DFT results

[an optimally tuned hybrid (PBE-based, with a spin-orbit correction)] tantalum pentoxide (space group #139): offset of the lowest direct gap above the band gap, calculated with the optimally tuned hybrid = 0.48 eV